Computed values

crystal, space group, method, result
Mn4InGaO7, "P63/mmc, hexagonal", PBE+U, cell volume 347.4 Å³; number of atoms in the cell 26
KPb2, "P63/mmc, hexagonal", r2SCAN, conventional cell volume 422.9 Å³; number of formula units Z 4
LaTa2NbN6, "Cm, monoclinic", r2SCAN, volume of the unit cell 531.2 Å³; number of formula units Z 4
HfMoS3Te, P3m1, rVV10, cell volume V (Z = 1) 133.4 Å³; volume per atom 22.24 Å³